Calculated properties

| formula | symmetry | theory | result | experimental value |
|---|---|---|---|---|
| Na2Zn intermetallic | Pnma, orthorhombic | r2SCAN+rVV10, from the optical spectrum | plasma energy of the free electrons 4.77 eV | - |
| germanium-I | - | GFN1-xTB (tight binding) | Poisson's ratio (Hill average) 0.297; longitudinal speed of sound in a polycrystal 4.778 km/s; transverse speed of sound in a polycrystal 2.568 km/s; elastic Debye temperature 294.4 K | Poisson's ratio 0.27 (diamond, 300 K), longitudinal speed of sound 5.32 km/s, transverse speed of sound 3.2 km/s (cubic), Debye temperature 374 K (pure) |